tetragonal barium tritelluride (P-421m, #113), fluorine-on-tellurium substitution, 4e Wyckoff site, (x, y, z) = (0.2, 0.7, 0.5) | r²SCAN+rVV10 with HSE06 band edges | unpaired electrons (charge +1) 0.00 | unpaired electrons (charge 0) 1 | unpaired electrons (charge -1) 0.00
C10H18CaO5 (P-1) | HSE06 | calculated band gap 7.0 eV
monoclinic TlCuSbBr6 (C2, #5) | r²SCAN+rVV10 | calculated least direct gap 0.52 eV | calculated band gap with spin-orbit coupling 0.43 eV
ScRhCu2 (I4/mmm) | r²SCAN | interband ε2 (3 eV) 25 | interband ε2 (5 eV) 9.0